Simulation summary

With AM05, we obtain for BaP2Ti (Cmcm, orthorhombic) a conventional cell volume (16 atoms) of 377.6 Å³. With r2SCAN, we obtain for Ag6Ca3In2Sr (Pm, monoclinic) a conventional cell volume of 295.9 Å³ and a number of formula units Z of 1. Calculations on Ru2FeSi (Fm-3m) with r²SCAN+rVV10 yield a conventional cell volume of 201.1 Å³, a number of formula units Z of 4 and a volume per atom of 12.57 Å³. With PBE, we obtain for Ga3NPAs (P3m1) a conventional cell volume of 222.8 Å³ and a number of atoms in the cell of 12. Calculations on F6HgSn (R-3, rhombohedral) with r2SCAN yield a conventional cell volume (hexagonal axes, 24 atoms) of 362.4 Å³. With PBE, we obtain for hexagonal La2O2S a conventional cell volume of 100.7 Å³ and a number of formula units Z of 1. With PBE+D3(BJ), we obtain for WZrS4 (P-6m2) a conventional cell volume (6 atoms) of 116.0 Å³. Calculations on KF (Fm-3m) with PW91 yield a conventional cell volume of 158.1 Å³ and a number of formula units Z of 4. With PET-OMAD-S (machine-learned potential), we obtain for rock-salt CaTe (Fm-3m) a conventional cell volume of 249.0 Å³ and a number of formula units Z of 4. Calculations on CoCu3 (R-3m, rhombohedral) with PET-OMat-S (machine-learned potential) yield a conventional cell volume (hexagonal axes) of 139.3 Å³, a number of formula units Z of 3 and a volume per atom of 11.61 Å³. With r²SCAN+D4, we obtain for ZnMoO4 (P2/c) a conventional cell volume (12 atoms) of 129.6 Å³. Calculations on B18Hg2Mg10O39 (Cm, monoclinic) with r2SCAN yield a conventional cell volume (138 atoms) of 1285 Å³ and a volume per atom of 9.310 Å³. With rVV10, we obtain for CuGaSe2 (P-4m2) a conventional cell volume of 92.63 Å³ and a number of atoms in the cell of 4. Calculations on Cd2HgPb2Se5 (Cm, monoclinic) with HSE06 yield a conventional cell volume (Z = 2) of 653.2 Å³ and a volume per atom of 32.66 Å³. With r2SCAN, we obtain for MgPd2ScY (I-4m2, tetragonal) a conventional cell volume of 210.3 Å³ and a number of formula units Z of 2. With r2SCAN, we obtain for Cs2Ca3Ge8 (R-3) a conventional cell volume (hexagonal axes, Z = 3) of 1390 Å³.